DFT results

- NaZnZr2F11 (space group C2/m): r2SCAN electron effective mass 5.50 electron masses
- NiTiO3 (nickel titanium trioxide) (space group P1, triclinic): r2SCAN+U electron effective mass 17.00 electron masses
- BaYFeO4 (space group Pnma, orthorhombic): r2SCAN+U electron effective mass 8.00 electron masses
- In2CrO6 (space group I-42m): r2SCAN electron effective mass 1.16 electron masses
- C13H13BrN2O4 (space group P-1): r2SCAN+rVV10 electron effective mass 34.00 electron masses
- Fr2PuCl6 (space group P-3m1, trigonal): r2SCAN+rVV10 electron effective mass 39.00 electron masses
- MnAl2HfO6 (space group R3, rhombohedral): HISS (remark: not the ground state) electron effective mass 0.60 electron masses
- In5AlAs2P4 (space group P1, triclinic), biaxial ε_∥ = +1%, (010) plane: HSE06 electron effective mass 0.09 electron masses
- C3H10N2O2 (space group Pna21, orthorhombic): r2SCAN+rVV10 electron effective mass 1.40 electron masses
- LiHg2InSe2S2 (space group P-4, tetragonal), 2/2 SL: AM05 electron effective mass 0.12 electron masses
- C10H19Br2N3 (space group P21, monoclinic): r2SCAN+rVV10 electron effective mass 5.40 electron masses
- CdZn3Se3Te (space group Imm2, orthorhombic): PBEsol electron effective mass 0.07 electron masses
- Li3SO4F (space group P-43m, cubic): r2SCAN electron effective mass 0.70 electron masses
- MgCd2HgS4 (space group I-42m, tetragonal), +0.8% [100] uniaxial strain: LDA electron effective mass 0.12 electron masses
- CsPbCrCl6 (space group P312, trigonal): r2SCAN+U+rVV10 electron effective mass 21.00 electron masses
- Ag3SbTe3 (space group R3c, rhombohedral): r2SCAN electron effective mass 0.33 electron masses
- ordered PtSe0.5S0.5 (space group P-4m2, tetragonal): r2SCAN electron effective mass 0.81 electron masses
- In2Al2PAs3 (space group Cmm2): HSE12 electron effective mass 0.13 electron masses
- NaLi2LaP2 (space group P-3m1): MGGAC electron effective mass 0.52 electron masses
- SrBi2TiO6 (space group R3, rhombohedral): r2SCAN (remark: doubtful) electron effective mass 1.82 electron masses
- Pb3TiO5 (space group P21, monoclinic): r2SCAN electron effective mass 1.10 electron masses
- NaTl2PuF6 (space group C2/m, monoclinic): r2SCAN electron effective mass 0.53 electron masses
- Ag2GeS3 (space group Cmc21, orthorhombic), biaxial ε_∥ = +2.4%, (100) plane: r2SCAN electron effective mass 0.17 electron masses
- TlLa2AgS4 (space group Cmcm, orthorhombic): r2SCAN+rVV10 electron effective mass 0.97 electron masses